Simulation summary

We ran strained cells' stresses (r2SCAN+rVV10) on rhombohedral InGaTeSe [R3m, rhombohedral] (temperature: 300, bands: hse06, carriers: electrons, doping: 19) and found that its longitudinal modulus used as AMSET input is 49 GPa.
We ran strained cells' stresses (r2SCAN+rVV10) on trigonal NaBiGeTe₃ [P3m1, trigonal] and found that its longitudinal modulus used as AMSET input is 66 GPa.